DFT results

AgCuGeSe₃ (space group #9), vacancy on the selenium sublattice, under growth conditions most conducive to the defect, on the 4a site at (0.4, 0.25, 0.1)
functional: r²SCAN with HSE06 band edges
remark: further charges may be stable
defect formation energy at mid-gap: 0.90 eV

ordered MgTe₀.₇₅S₀.₂₅ (space group #31), native sulfur interstitial, growth conditions giving the lowest defect formation energy
functional: r²SCAN+rVV10 with HSE06 band edges
defect formation energy at mid-gap: 1.96 eV

CuInHfS₄ (space group #74), magnesium on the indium site, growth conditions giving the lowest defect formation energy
functional: r²SCAN with HSE06 band edges
defect formation energy at mid-gap: 0.14 eV

LaYTe₃ (space group #63), iodine on the tellurium site, Wyckoff position 4c at (0, 0.91, 0.25), growth conditions giving the defect its lowest formation energy
functional: r²SCAN+rVV10 with HSE06 band edges
defect formation energy at mid-gap: -0.24 eV

PtO2N2 (space group R-3m), C on O's site, in equilibrium with the phases into which the crystal would decompose
functional: r²SCAN+rVV10 with HSE06 band edges
remark: further charges may be stable
defect formation energy at mid-gap: 4.80 eV

GeSb₂Te₄ (space group #160), vacancy on the tellurium sublattice, under growth conditions most conducive to the defect, on the 3a site at (0, 0, 0.11)
functional: r²SCAN+rVV10 with HSE06 band edges
remark: further charges may be stable
defect formation energy at mid-gap: 1.09 eV

sarabauite CaSb₁₀O₁₀S₆, tin on the antimony site, at (0.23, 0.41, 0.13), Wyckoff 8f, defect E_form minimized over allowed chemical potentials
functional: r²SCAN with HSE06 band edges
remark: further charges may be stable; The perfect crystal gains by a distortion that a defect or a carrier set off in another calculation, so it is probably unstable at 0 K, and these numbers are for the undistorted form
defect formation energy at mid-gap: 0.60 eV

Ba2PtZrO6 (space group Fm-3m), Pt on Zr's site, in the growth that favours it most
functional: r²SCAN with HSE06 band edges
remark: further charges may be stable
defect formation energy at mid-gap: 2.36 eV

BaMo₄O₈(PO₄)₂ (space group #121), native molybdenum interstitial, growth conditions giving the lowest defect formation energy
functional: r²SCAN with HSE06 band edges
remark: further charges may be stable
defect formation energy at mid-gap: 5.15 eV

CuMg₂AlSe₄ (space group #121), vanadium on the magnesium site, growth conditions giving the lowest defect formation energy
functional: r²SCAN with HSE06 band edges
remark: further charges may be stable
defect formation energy at mid-gap: 1.12 eV

Ir₂S₃ (space group #60), lithium interstitial, growth conditions giving the lowest defect formation energy
functional: r²SCAN with HSE06 band edges
defect formation energy at mid-gap: 2.09 eV

Cs₂GeCl₆ (space group #225), antimony on the germanium site, growth conditions giving the lowest defect formation energy
functional: r²SCAN+rVV10 with HSE06 band edges
defect formation energy at mid-gap: 0.13 eV